| compound | functional | Bader partial charge averaged over Ni sites [e] | Bader partial charge averaged over Mn sites [e] | Bader partial charge averaged over In sites [e] |
|---|---|---|---|---|
| Heusler InMnNi$_2$ | r²SCAN | -0.46 | 0.62 | 0.30 |